Within r²SCAN, Cs2Zn2Si8O19 [C2] is found to have a per-atom electron population of the occupied Cs(5p) states of 5.9, an occupied Cs 5p band centre relative to the VBM of -5.72 eV, a per-atom electron population of the occupied Zn(3d) states of 9.9, an occupied Zn 3d band centre relative to the VBM of -3.71 eV, a per-atom electron population of the occupied Si(3p) states of 0.9 and an occupied Si 3p band centre relative to the VBM of -5.06 eV. Within r²SCAN, Nb3O13Sb3 [Cm, no. 8] is found to have a per-atom electron population of the occupied O(2p) states of 4.9 and an occupied O 2p band centre relative to the VBM of -2.60 eV. Within r²SCAN, CaPPd [I41md, no. 109] is found to have a per-atom electron population of the occupied Pd(4d) states of 9.4, a DOS-weighted average of E − EF over occupied Pd 4d states of -3.55 eV, a per-atom electron population of the occupied P(3p) states of 4.2 and a DOS-weighted average of E − EF over occupied P 3p states of -3.14 eV. Within r²SCAN, C2TeY2 [C2/c, no. 15] is found to have a per-atom electron population of the occupied Y(4d) states of 1.9, a DOS-weighted average of E − EF over occupied Y 4d states of -3.59 eV, a per-atom electron population of the occupied C(2p) states of 3.1, a DOS-weighted average of E − EF over occupied C 2p states of -5.05 eV, a per-atom electron population of the occupied Te(5s) states of 1.7 and a DOS-weighted average of E − EF over occupied Te 5s states of -11.71 eV. Within r²SCAN, Sc6PtSb2 [P-62m] is found to have a per-atom electron population of the occupied Sc(3d) states of 1.9, a DOS-weighted average of E − EF over occupied Sc 3d states of -1.80 eV, a per-atom electron population of the occupied Pt(5d) states of 8.9, a DOS-weighted average of E − EF over occupied Pt 5d states of -3.97 eV, a per-atom electron population of the occupied Sb(5s) states of 1.6 and a DOS-weighted average of E − EF over occupied Sb 5s states of -10.17 eV. BaCoLaNbO6 [P1, no. 1] was studied in r2SCAN+U, where its per-atom electron population of the occupied Ba(5p) states equals 5.9, its occupied Ba 5p band centre relative to the VBM equals -10.78 eV, its per-atom electron population of the occupied La(5d) states equals 1.1, its occupied La 5d band centre relative to the VBM equals -3.25 eV, its per-atom electron population of the occupied La(4f) states equals 0.2 and its occupied La 4f band centre relative to the VBM equals -2.33 eV. Within r²SCAN, LaYAgIn [F-43m] is found to have a per-atom electron population of the occupied Ag(4d) states of 9.8, a DOS-weighted average of E − EF over occupied Ag 4d states of -4.97 eV, a per-atom electron population of the occupied In(5s) states of 1.2, a DOS-weighted average of E − EF over occupied In 5s states of -5.58 eV, a per-atom electron population of the occupied In(5p) states of 2.5 and a DOS-weighted average of E − EF over occupied In 5p states of -1.54 eV. C3S6ScTa6 [C2/m, no. 12] was studied in r²SCAN, where its per-atom electron population of the occupied Sc(3d) states equals 1.7, its per-atom electron population of the occupied Ta(5d) states equals 3.8, its per-atom electron population of the occupied C(2p) states equals 3.4, its DOS-weighted average of E − EF over occupied C 2p states equals -5.24 eV, its per-atom electron population of the occupied S(3p) states equals 4.6 and its DOS-weighted average of E − EF over occupied S 3p states equals -4.51 eV. Sc10B2Cl15 [P-1] was studied in r²SCAN, where its per-atom electron population of the occupied Sc(3d) states equals 1.7, its DOS-weighted average of E − EF over occupied Sc 3d states equals -3.04 eV, its per-atom electron population of the occupied B(2p) states equals 2.8, its DOS-weighted average of E − EF over occupied B 2p states equals -1.90 eV, its per-atom electron population of the occupied Cl(3p) states equals 5.5 and its DOS-weighted average of E − EF over occupied Cl 3p states equals -5.90 eV. Within r²SCAN, CuIn3Ni [Imma, no. 74] is found to have a per-atom electron population of the occupied In(5p) states of 2.2 and a DOS-weighted average of E − EF over occupied In 5p states of -3.77 eV. Within r²SCAN, Lu2Ni12P7 [P-6, no. 174] is found to have a per-atom electron population of the occupied Lu(5d) states of 2.6, a per-atom electron population of the occupied Lu(4f) states of 14, a DOS-weighted average of E − EF over occupied Lu 4f states of -4.89 eV, a per-atom electron population of the occupied Ni(3d) states of 8.8, a DOS-weighted average of E − EF over occupied Ni 3d states of -2.53 eV and a per-atom electron population of the occupied P(3p) states of 3.8. Within r²SCAN, CoRhSb6 [C2/m] is found to have a per-atom electron population of the occupied Co(3d) states of 8.0, an occupied Co 3d band centre relative to the VBM of -2.13 eV, a per-atom electron population of the occupied Rh(4d) states of 8.4, an occupied Rh 4d band centre relative to the VBM of -3.31 eV, a per-atom electron population of the occupied Sb(5s) states of 1.7 and an occupied Sb 5s band centre relative to the VBM of -9.73 eV.